Calculations on a statistically disordered mixed crystal of Cd$_{0.375}$Zn$_{0.625}$GeAs$_2$ in I-42d, tetragonal with HSE06 yield a calculated band gap bowing parameter of 0.19 eV.

Calculations on a statistically disordered mixed crystal of Cu$_2$HgGe$_{0.4}$Sn$_{0.6}$S$_4$ in I-42m, tetragonal with HSE06 yield a calculated band gap bowing parameter of 0.04 eV.